Computed values

GaSb/In0.8125Al0.1875As0.5625Sb0.4375 on GaSb(110) was studied in HSE06 + SOC, where its CBM of In0.8125Al0.1875As0.5625Sb0.4375 relative to GaSb equals -0.442 eV, its VBM of GaSb relative to In0.8125Al0.1875As0.5625Sb0.4375 equals 0.289 eV, its theoretical E_g(GaSb) equals 0.593 eV and its theoretical E_g(In0.8125Al0.1875As0.5625Sb0.4375) equals 0.441 eV.

Within HSE06 + SOC, the Zn0.6875Cd0.3125S0.625Te0.375/Hg0.125Zn0.8125Cd0.0625S0.9375Te0.0625 interface, pseudomorphic on ZnSe(001) is found to have a CBM of Hg0.125Zn0.8125Cd0.0625S0.9375Te0.0625 relative to Zn0.6875Cd0.3125S0.625Te0.375 of -0.093 eV, a VBM of Zn0.6875Cd0.3125S0.625Te0.375 relative to Hg0.125Zn0.8125Cd0.0625S0.9375Te0.0625 of 0.745 eV, a theoretical E_g(Zn0.6875Cd0.3125S0.625Te0.375) of 1.533 eV and a theoretical E_g(Hg0.125Zn0.8125Cd0.0625S0.9375Te0.0625) of 2.186 eV.

Within HSE06 + SOC, the GaAs/ZnSe interface, pseudomorphic on Ge(110) (remark: this method failed a lab check: barrier for electrons) is found to have a CBM of ZnSe relative to GaAs of 0.0566 eV. When the interface of GaAs with ZnSe is measured, the conduction band offset is 0.113 eV (in size, internal photoemission).

Within HSE06 + SOC, the InAs/InP0.75Sb0.25 interface, pseudomorphic on InAs(001) is found to have a CBM of InP0.75Sb0.25 relative to InAs of 0.394 eV, a VBM of InAs relative to InP0.75Sb0.25 of -0.0436 eV, a theoretical E_g(InAs) of 0.300 eV and a theoretical E_g(InP0.75Sb0.25) of 0.650 eV.